Computed values

LaOs2 (P63/mmc)
functional: revPBE
magnetic moment: 0.00 μB per atom

cubic NiZnP (F-43m, #216)
functional: r2SCAN meta-GGA
states at the Fermi level per eV per atom of its element (Ni 3d): 0.52
states at the Fermi level per eV per atom of its element (Zn 3d): 0.024
states at the Fermi level per eV per atom of its element (P 3p): 0.51

tetragonal SrCoB (P4/nmm, #129)
functional: r²SCAN+rVV10
colour CIELAB (L*): 66
colour CIELAB (a*): -1
colour CIELAB (b*): 11
colour CIELAB (C*): 11

Hg2Zn5Se7 (Imm2)
functional: DFT-LDA
computed widest gap near the Fermi level: 0.217 eV
computed gap between filled and empty levels: 0.217 eV

orthorhombic PbHfS3 (Pnma, #62)
functional: r²SCAN+SOC
undoped Seebeck coefficient with scattering by density of states (900 K): -255 μV/K

cubic La2ZnSe4 (Fd-3m, #227)
functional: r²SCAN+rVV10
computed band gap: 0.64 eV
measured: La2ZnSe4 (phase not stated): band gap = 1.86 eV

Rb3BiPu2O9 (C2)
functional: r²SCAN+U
energy above hull: 24 meV/atom
density: 7.15 g/cm³

lonsdaleite silicon, substitutional In impurity (In_Si)
functional: HSE06 hybrid DFT
transition level above valence band (0/-1): 0.04 eV
transition level below conduction band (0/-1): 0.93 eV
measured: Si (Fd-3m): defect level above the valence band = 0.16 eV (for In, deep acceptor), defect level above the valence band = 156.9 meV (for In, acceptor, substitutional, optical, limit of p3/2 line series, low temperature, infrared absorption)

tetragonal Rh2MoIn (P4/mmm, #123)
functional: r2SCAN meta-GGA
electrons per atom (filled shells, Rh 4d): 8.3
band centre from the Fermi level (filled shells, Rh 4d): -2.92 eV
electrons per atom (filled shells, Mo 4d): 5.0
band centre from the Fermi level (filled shells, Mo 4d): -2.85 eV
electrons per atom (filled shells, In 5s): 1.0
band centre from the Fermi level (filled shells, In 5s): -6.93 eV

monoclinic C22H14Br2F4N6O2Zn (C2, #5)
functional: r²SCAN+rVV10
electrons per atom (filled shells, F 2p): 5.3
band centre from the valence band top (filled shells, F 2p): -5.91 eV

hexagonal rubidium nickel tribromide (RbNiBr3) (P63/mmc, #194), (10-10)-oriented surface, outermost layer RbBr, subsurface 2 Br, from the bulk band edges
functional: HSE06 hybrid DFT
surface electron affinity: 2.70 eV

monoclinic Ag3F5 (C2/m, #12)
functional: HSE06 hybrid DFT
computed least direct gap: 0.18 eV

rhombohedral Tl4La3NpS8 (R-3m, #166)
functional: r²SCAN+rVV10
largest spin moment within a sphere: 3.62 μB

orthorhombic Sc4NTe3 (Cmmm, #65)
functional: r2SCAN meta-GGA
plasma frequency: 2.11 eV
rms Fermi velocity: 2.45 ×10⁵ m/s
resistivity times mean free path: 29.7 ×10⁻¹⁶ Ω m²
lowest plasma frequency: 1.64 eV
highest plasma frequency: 2.82 eV
resistivity times mean free path along best axis: 17.9 ×10⁻¹⁶ Ω m²

(1 1 0) tetragonal Hf5In3 surface (P4/mmm, #123), slab thickness = 4.3 Å
functional: HSE06 hybrid DFT
remark: doubtful
density of states within about 0.2 eV of the Fermi level: 0.851 states/eV per atom

rhombohedral Mg4Pd2AgAu (R-3m, #166)
functional: r2SCAN meta-GGA
reflectance (450 nm): 66 %
reflectance (550 nm): 61 %
reflectance (633 nm): 80 %
reflectance (650 nm): 83 %